First-principles data

r2SCAN predicts that VRuB3 (space group Cmcm) has an incompressibility of 306 GPa. r2SCAN predicts that TiIr8 (space group I4/mmm) has an incompressibility of 349 GPa. r²SCAN+rVV10 gives Ti3TaN4 (space group Pm-3m) an incompressibility of 319 GPa. r2SCAN predicts that Y2IrSi2 (space group C2/m) has an incompressibility of 116 GPa. r2SCAN predicts that PtSbS (space group P2_13) has an incompressibility of 109 GPa. r2SCAN gives TaFe4In (space group F-43m) an incompressibility of 168 GPa. r2SCAN gives Mn2CoB2 (space group Cmmm) an incompressibility of 219 GPa. r2SCAN gives BaIn4Sn3 (space group P4/mmm) an incompressibility of 40 GPa.